First-principles data

PdNi2Tl (space group P4/mmm)
functional: HSE06
remark: another spin order may be lower
total magnetic moment: 1.76 μB/formula unit

Li2TaN2 (space group P-3m1)
functional: r2SCAN
total magnetic moment: 0.00 μB per formula unit

Y2SiTe (space group R-3m)
functional: r2SCAN+rVV10
net magnetic moment: 0.00 μB/formula unit

PoTe2 (space group P-3m1)
functional: optB86b-vdW
net magnetic moment: 0.00 μB per formula unit

LiBeAsO4 (space group I-4)
functional: r2SCAN
total magnetization per formula unit: 0.00 Bohr magnetons

epsilon-NbN (space group P63/mmc)
functional: r2SCAN
magnetic moment per formula unit: 0.00 μB

CdB2O4 (cadmium metaborate) (space group P21/c)
functional: r2SCAN
total magnetic moment per formula unit: 0.00 μB

K2MnCo2O4 (space group Cc)
functional: r2SCAN
total spin moment: 0.00 μB/formula unit